Computed values

- TlCuHfSe3 (Cmcm): r2SCAN+rVV10 minimum optical vibrational frequency 32 cm^-1, highest phonon frequency at Γ with the non-analytical term correction 223 cm^-1
- In2O2(C4O4) (C2/m, #12): r2SCAN+rVV10 minimum optical vibrational frequency 45 cm^-1, highest phonon frequency at Γ with the non-analytical term correction 1836 cm^-1, total hyperbolic bandwidth 517 cm^-1, lowest polar phonon frequency 59 cm^-1
- BiSeBr (Pnma, #62): r2SCAN+D4 minimum optical vibrational frequency 22 cm^-1, highest phonon frequency at Γ with the non-analytical term correction 196 cm^-1, total hyperbolic bandwidth 131 cm^-1, lowest polar phonon frequency 39 cm^-1
- LiSCN (Pnma, #62): r2SCAN+rVV10 minimum optical vibrational frequency 63 cm^-1, highest phonon frequency at Γ with the non-analytical term correction 2136 cm^-1, total hyperbolic bandwidth 290 cm^-1, lowest polar phonon frequency 190 cm^-1
- CsSnIBr2 (Pmc2_1, #26): r2SCAN+rVV10 minimum optical vibrational frequency 15 cm^-1, highest phonon frequency at Γ with the non-analytical term correction 161 cm^-1, ν(Cs) for oscillation in unison with its own images 45 cm^-1
- CsBaI3 (P4/nmm): r2SCAN+rVV10 minimum optical vibrational frequency 25 cm^-1, highest phonon frequency 112 cm^-1
- CaV2O6 (C2/m): r2SCAN+rVV10 minimum optical vibrational frequency 101 cm^-1, highest phonon frequency at Γ with the non-analytical term correction 1044 cm^-1, total hyperbolic bandwidth 677 cm^-1
- PbSb2O6-type CaSb2O6: r2SCAN+rVV10 minimum optical vibrational frequency 140 cm^-1, highest phonon frequency at Γ with the non-analytical term correction 713 cm^-1, total hyperbolic bandwidth 148 cm^-1
- ordered Na0.5Li0.5Cl (I4_1/amd, #141): r2SCAN+rVV10 minimum optical vibrational frequency 56 cm^-1, lowest polar phonon frequency 56 cm^-1, width of the range with a negative dielectric constant within the 30–330 cm⁻¹ window 55 cm^-1
- NaCl-type CuBr: r2SCAN+rVV10 minimum optical vibrational frequency 52 cm^-1, highest phonon frequency at Γ with the non-analytical term correction 121 cm^-1, ν(Cu) for oscillation in unison with its own images 61 cm^-1
- ZrCl4 (P2/c, #13): r2SCAN+D4 minimum optical vibrational frequency 42 cm^-1, highest phonon frequency at Γ with the non-analytical term correction 433 cm^-1, total hyperbolic bandwidth 159 cm^-1, lowest polar phonon frequency 51 cm^-1
- Li3BiSe2Br2 (R-3m): r2SCAN+D4 minimum optical vibrational frequency 40 cm^-1, highest phonon frequency at Γ with the non-analytical term correction 330 cm^-1, total hyperbolic bandwidth 109 cm^-1, lowest polar phonon frequency 40 cm^-1
- NaAuBr4 (I4/mcm, #140): r2SCAN+rVV10 minimum optical vibrational frequency 37 cm^-1, highest phonon frequency at Γ with the non-analytical term correction 238 cm^-1, ν(Na) for oscillation in unison with its own images 117 cm^-1